* hafnium zirconium titanium oxide (HfZrTi₂O₈) (Cm, monoclinic): PET-OMAD-S (machine-learned potential) cell volume 315.2 Å³, number of formula units Z 2, volume per atom 13.13 Å³
* 2H-YCuO2 (P63/mmc): SevenNet-l3i5+D3(BJ) (machine-learned potential) cell volume V (8 atoms) 123.0 Å³, volume per atom 15.37 Å³